monoclinic BiLiNa₄O₅ (#12)
functional: r²SCAN
electron band mass: 0.45 mₑ

orthorhombic V₂ZrN₃ (#71)
functional: r²SCAN
modulus of rigidity (G): 160 GPa
tensile modulus: 395 GPa

La6IrCl11 (C2/m)
functional: r2SCAN+rVV10
minimum lanthanum–iridium bond distance d_min: 2.57 Å
minimum lanthanum–chlorine bond distance d_min: 2.88 Å

orthorhombic AuRhBa₂ (#38)
functional: r2SCAN+rVV10
magnetization M: 0.0 Bohr magnetons per atom

tetragonal Al₃Ti (#139), single tungsten impurity atom
functional: r²SCAN
remark: it replaces Ti
heat of solution ΔH_sol at the solubility limit: -0.10 eV
misfit volume ΔV: -4.6 Å³ per solute atom

Rh2ZnSn2 (P4/mbm)
functional: r²SCAN
elastic constant C11: 176 GPa
elastic constant C12: 122 GPa
elastic constant C13: 131 GPa
elastic constant C33: 175 GPa
elastic constant C44: 68.1 GPa
elastic constant C66: 54.2 GPa

monoclinic Pa₂CeNa₂Se₆ (#12)
functional: r2SCAN+rVV10
E_hull: 73 meV/atom
cohesion energy: 4.98 eV per atom
volumetric mass density: 5.87 g/cm^3
formation energy with SOC: -1.656 eV per atom

trigonal LuBaO₆I (#149), +3% (0001) biaxial strain
functional: GGA-PBEsol
lowest q = 0 optical phonon frequency ν_opt (minus sign if imaginary): 78.56 cm-1

matlockite (PbClF)
functional: r2SCAN+rVV10
magnetization M: 0.0 Bohr magnetons per atom

triclinic C₆H₄AgN₃O₃ (#2)
functional: r2SCAN+rVV10
formation energy from the elements: -0.3 eV per atom

Ta5Cu3 (P4/mmm)
functional: GGA-PBEsol
volume per atom: 15 Å3/atom

monoclinic CrGa₂InS₆ (#15)
functional: r²SCAN
volume per atom: 20 Å3/atom

tetragonal Sn₄PtPd₃Sr₂ (#115)
functional: r²SCAN
real dielectric function ε_1(633 nm): -10
imaginary part of the dielectric function at 633 nm: 9.4

ZnSnF₆(01-12) [R-3]/Ho₂O₃(100) [Ia-3] interface
functional: r2SCAN+rVV10 with HSE06 band edges
remark: 4f levels left out
ΔE_v (film relative to the substrate): -3.48 eV
ΔE_c (film relative to the substrate): -2.69 eV

cubic K₃AsS₃ (#198)
functional: HSE
high-frequency dielectric constant ε_∞: 3.40
RI: 1.84
birefringence Δn: 0.000
below-gap reflectance: 0.088
α_e: 21.3 Å³ per formula unit

Ca2ZrIr3 (P63/mmc)
functional: r²SCAN
remark: metallic, and in good metals electrons carry most of the heat
κ_e (Wiedemann–Franz, 300 K): 7.4 W/m-K
Pugh's ratio B/G: 3.06
longitudinal sound velocity: 4.29 km/s
shear sound velocity: 2.05 km/s
v_m: 2.30 km/s
Debye temperature θ_D: 255 K
glass limit of κ_lat: 0.65 W/m-K

tetragonal GaTlNa₂Se₄ (#121)
functional: r2SCAN+rVV10
E_hull: 19 meV/atom
cohesion energy: 3.14 eV per atom
volumetric mass density: 5.47 g/cm^3
formation energy with SOC: -0.827 eV per atom

monoclinic AuPdTe₄ (#12)
functional: r2SCAN+rVV10
reflectance at 450 nm: 73 %
reflectance at 550 nm: 79 %
reflectance at 633 nm: 80 %
reflectance at 650 nm: 80 %

GaAlBP3 (Cm), on the lattice of GaAlBAs3
functional: SCAN
hole conductivity effective mass (directional harmonic mean): 0.258 mₑ

Ca3TaAs3O (Pnma)
functional: r²SCAN
2p orbital population per O atom (occupied states): 5.1
centre of gravity of the occupied O 2p states with respect to the top of the valence band: -4.91 eV

Y2PtCu (Amm2)
functional: GGA-PBEsol
near-Fermi-level density of states (DOS, window half-width ≈ 0.2 eV): 0.635 states/eV per atom
average Fermi velocity: 4.185 10⁵ m/s
Voigt–Reuss–Hill shear modulus: 30.31 GPa
isotropic Young's modulus in the Voigt–Reuss–Hill (VRH) scheme: 82.06 GPa
direction-averaged Drude plasma frequency: 3.999 eV
bulk resistivity × MFP, directional mean: 15.40 10⁻¹⁶ Ω m²

InGa3PNBi2 (Pmm2)
functional: revTPSS
remark: doubtful: it includes the strain energy of another functional's geometry
formation energy from the elements: 0.0 eV per atom

tetragonal Ir₄ScGe₂ (#136)
functional: r²SCAN
unsigned quadrupole coupling constant (QCC) of Ge: 34.7 MHz
highest nuclear quadrupole resonance frequency of germanium: 5.68 MHz

monoclinic GaIn₂Na₃O₆ (#12)
functional: r²SCAN
indium electric field gradient (V_zz): 5.58 ×10²¹ V/m²
quadrupole asymmetry parameter for indium: 0.06
unsigned quadrupole coupling constant (QCC) of In: 104 MHz
highest nuclear quadrupole resonance frequency of indium: 17.4 MHz
gallium electric field gradient (V_zz): 1.54 ×10²¹ V/m²
quadrupole asymmetry parameter for gallium: 0.53